formula; space group; method; remark; result
monoclinic CsFeGeO4; #9; r2SCAN; -; "cell volume 509.3 Å³; number of atoms in the cell 28"
tetragonal CoSi2; #140; SCAN+rVV10; -; "cell volume 139.6 Å³; number of atoms in the cell 12"
monoclinic ordered In0.5Al0.25Ga0.25Te; #8; PBEsol; -; "cell volume 467.5 Å³; number of atoms in the cell 16; volume per atom 29.22 Å³"
orthorhombic O6RbReU; #44; r2SCAN+U; -; "cell volume 612.4 Å³; number of formula units Z 4"
SrAl2O4; P21; vdW-DF2; -; "cell volume 406.8 Å³; number of atoms in the cell 28"
monoclinic Fe3Mn2NiPt6; #12; MACE-MPA-0 (machine-learned potential); not the ground state; cell volume (Z = 2) 341.1 Å³
trigonal Al3BP3Sb; #156; PBEsol; -; cell volume (Z = 1) 159.5 Å³
AgAsO3; P-1; r2SCAN; -; "cell volume (30 atoms) 436.8 Å³; volume per atom 14.56 Å³"